DFT-LDA predicts that tetragonal CdGeIn₂Sr (space group I4mm, #107) has a unit cell volume of 249.0 Å³, a number of formula units Z of 2 and a volume per atom of 24.90 Å³. EAM (force field) gives hexagonal Ag₇Au₂ (space group P6̄2m, #189) a unit cell volume (9 atoms) of 155.3 Å³ and a volume per atom of 17.25 Å³. PET-OMATPES (a learned potential that was trained on r²SCAN), at its own relaxed structure and not DFT's predicts that D022 Al₃Nb has a unit cell volume of 126.3 Å³ and a number of formula units Z of 2. r²SCAN+rVV10 predicts that pyrochlore La₂O₇Ti₂ (space group Fd3̄m, #227) has a unit cell volume (88 atoms) of 1126 Å³. DFT (PBE) predicts that rock-salt YP (space group Fm-3m) has a unit cell volume (Z = 4) of 182.2 Å³ and a volume per atom of 22.77 Å³. r2SCAN meta-GGA predicts that orthorhombic BaGe₂O₄ (space group P2₁2₁2₁, #19) has a unit cell volume (28 atoms) of 489.2 Å³. MACE-MPA-0+D3(BJ) (machine-learned potential) gives Kr (space group P63/mmc) a unit cell volume (2 atoms) of 100.6 Å³ and a volume per atom of 50.30 Å³. DFT (PBEsol) gives PtNiSi4 (space group R-3m) a unit cell volume (hexagonal axes) of 262.1 Å³ and a number of formula units Z of 3. r2SCAN meta-GGA gives monoclinic Cl₂NbS₂ (space group C2/m, #12) a unit cell volume (Z = 4) of 460.4 Å³. optB88-vdW gives rhombohedral BrINa₂ (space group R3̄m, #166) a unit cell volume (hexagonal axes) of 361.7 Å³ and a number of formula units Z of 3. r2SCAN meta-GGA gives tetragonal Ga₂NaZn₉ (space group I4₁/amd, #141) a unit cell volume of 768.0 Å³ and a number of atoms in the cell of 48. r2SCAN meta-GGA gives hexagonal LiPd (space group P6̄m2, #187) a unit cell volume (2 atoms) of 27.44 Å³ and a volume per atom of 13.72 Å³. r2SCAN meta-GGA gives MoTaC2 (space group P3m1) a unit cell volume (Z = 2) of 100.5 Å³. r2SCAN meta-GGA gives eta-NNi₂Ti₄ a unit cell volume of 1425 Å³, a number of formula units Z of 16 and a volume per atom of 12.72 Å³. HSE06 hybrid DFT predicts that tetragonal Au₃CaMg₂ (space group P4/mmm, #123) has a unit cell volume of 118.7 Å³ and a number of atoms in the cell of 6. r2SCAN meta-GGA gives orthorhombic AlAs₂In₃P₂ (space group Cmm2, #35) a unit cell volume of 409.3 Å³ and a number of formula units Z of 2. PET-OMat-S (machine-learned potential) gives rhombohedral C₃Nb₄ (space group R3m, #160) a unit cell volume (hexagonal axes, Z = 3) of 266.6 Å³. r²SCAN-L predicts that CrN (space group P-62m) has a unit cell volume (6 atoms) of 54.00 Å³. DFT (PBEsol) gives SrCa2S3 (space group P-3m1) a unit cell volume of 142.8 Å³, a number of formula units Z of 1 and a volume per atom of 23.80 Å³. MACE-MPA-0 (machine-learned potential) predicts that La3Au3As4 (space group I-43d) has a unit cell volume of 971.4 Å³ and a number of atoms in the cell of 40. r²SCAN+rVV10 gives NbSBr (space group F-43m) a unit cell volume of 1078 Å³ and a number of atoms in the cell of 48. PET-OMat-S (machine-learned potential) predicts that Heusler MnNi₂Sb has a unit cell volume of 221.6 Å³, a number of formula units Z of 4 and a volume per atom of 13.85 Å³. DFT (PBE) predicts that cubic DyInPd₂ (space group Fm3̄m, #225) has a unit cell volume of 314.1 Å³ and a number of atoms in the cell of 16. PBE+U gives cubic CaMn₃O₁₂Zr₄ (space group Im3̄, #204) a unit cell volume of 506.4 Å³ and a number of atoms in the cell of 40.